compound, symmetry, method, remark, enthalpy of formation [eV per atom]
Na5CuO4, P4/nmm, r2SCAN meta-GGA, -, -1.3
CaTiCl6, R-3, DFT-LDA, -, -2.2
Ag2CdSnPo4, I-42m, r2SCAN+rVV10, -, 0.0
Cs2RbIn6, P4/mmm, r2SCAN meta-GGA, -, -0.2
Cu6Ge, R-3m, r2SCAN meta-GGA, -, 0.0
LiCuSc2S4, I-42m, r2SCAN meta-GGA, -, -1.6
InAl5P2Sb4, Cm, WC, doubtful: it includes the strain energy of another functional's geometry, -0.2
Ag2InBS4, I-4, GGA-PBEsol, -, -0.4
Nb3Ru4Ir, I4/mmm, r2SCAN meta-GGA, -, -0.2
Hf2NiAl3, R-3m, r2SCAN meta-GGA, -, -0.6
ordered Mg0.75Zn0.25Se, Pmn2_1, r2SCAN+rVV10, -, -1.3
CsCe2Br7, Pnma, r2SCAN+U, -, -2.2
TaV2W2, R-3m, r2SCAN meta-GGA, -, 0.0
Er2FeGa8, P4/mmm, r2SCAN meta-GGA, -, -0.4
Ba2CaTaSe6, C2/m, HSE06 hybrid DFT, doubtful: it includes the strain energy of another functional's geometry, -1.5
InAlSb2, I-42d, HSE06+D3, -, -0.2
La2OS2, Ibam, r2SCAN meta-GGA, -, -3.0
C19H14IN, P-1, r2SCAN+rVV10, -, 0.0
Sr2Au, Pnma, r2SCAN meta-GGA, -, -0.6
Sr2Ga2Al, C2/m, r2SCAN meta-GGA, -, -0.5
CrMoS4, P-6m2, r2SCAN+rVV10, -, -0.8
Rh8Al, I4/mmm, r2SCAN meta-GGA, -, -0.2
Cr4SbSe8, R-3m, r2SCAN meta-GGA, -, -0.6
Cu4Hf2Se5S, Pm, r2SCAN meta-GGA, doubtful: it includes the strain energy of another functional's geometry, -0.9
SrHBr3, Pna21, r2SCAN+rVV10, -, -1.5
Sb4Te4SeS, P2/m, rVV10, -, -0.2
Ag2NiSnS4, Fmm2, GGA-PBEsol, -, -0.2
CdIn4P4S, R3m, HSE06+D3, -, -0.4
B6SbP5, P31m, PET-OMat-S+D3(BJ) (machine-learned potential), -, -0.3
ZrAuCuSn, F-43m, rMS-RPBEl, doubtful: it includes the strain energy of another functional's geometry, -0.3
BaRhBiSb, Cmcm, r2SCAN+rVV10, -, -0.8
Sr2Pd3AuGe4, P-4m2, r2SCAN meta-GGA, -, -0.7